{"compound": "Ba4NiSbO8", "space_group": "#65", "method": "r2SCAN+U", "formation energy per atom [eV atom⁻¹]": -2.45}